Calculated properties

* CsInF3 (Fm-3m): r2SCAN+rVV10 unit cell volume (Z = 8) 808.0 Å³
* Sr4SbPBr2 (I-4m2): optB88-vdW unit cell volume 547.3 Å³, number of atoms in the cell 16
* Sn4PN7 (R3): PET-OMAD-S (machine-learned potential) unit cell volume (hexagonal axes) 439.8 Å³, number of formula units Z 3
* Hf3Rh6ZnGa2 (Immm): GGA-PBEsol unit cell volume 360.7 Å³, number of formula units Z 2
* YW4B (Pmmn): r²SCAN unit cell volume (Z = 12) 1185 Å³
* YRh2Sn (P6_3/mmc): r2SCAN+D3(BJ) unit cell volume (8 atoms) 152.3 Å³
* ErPdTl (P-62m): GGA-PBE unit cell volume 199.8 Å³, number of formula units Z 3
* YLuRu4Ge2Si2 (Amm2): SevenNet-l3i5 (machine-learned potential) unit cell volume 343.3 Å³, number of formula units Z 2
* α-cadmium tellurite: r²SCAN unit cell volume 606.8 Å³, number of formula units Z 8
* CuGaSe2 (P-4m2): GGA-PBEsol unit cell volume (4 atoms) 86.17 Å³
* SrLa2Te4 (I-42d): r2SCAN+rVV10 unit cell volume (28 atoms) 925.4 Å³
* Ga4GeSb2Se (I-42m): r²SCAN unit cell volume (16 atoms) 421.6 Å³
* cubic BaSi2 (P4132): WC unit cell volume 299.3 Å³, number of formula units Z 4, volume per atom 24.94 Å³
* Ba3La (P-6m2): HISS unit cell volume 229.3 Å³, number of atoms in the cell 4
* KO3Br (R3m): PBE+D3 unit cell volume (hexagonal axes, 15 atoms) 263.8 Å³
* Zn2Ge (Fm-3m): GGA-PBEsol unit cell volume (Z = 4) 209.6 Å³
* Ba2CaB2Se4S2 (P-1): HSE06 unit cell volume (Z = 1) 292.1 Å³, volume per atom 26.55 Å³
* CdMg2Te3 (Imm2): GGA-PBEsol unit cell volume (12 atoms) 403.4 Å³
* CO2 (carbon dioxide) (Pbcn): HSE06+D3 unit cell volume 186.1 Å³, number of formula units Z 4
* LaCdPS (R-3m): SOGGA unit cell volume (hexagonal axes, Z = 6) 566.2 Å³
* BaAg2GeSi (Fmm2): HSE06 unit cell volume (20 atoms) 449.7 Å³
* BaSr3Ti2Ge2O12 (Pn-3m): HSE06 unit cell volume 462.4 Å³, number of atoms in the cell 40
* VSnAs2 (C2/m): r2SCAN+rVV10 unit cell volume (Z = 4) 319.0 Å³, volume per atom 19.94 Å³
* NaCrTiS4 (Cm): HSE06 unit cell volume 286.4 Å³, number of formula units Z 2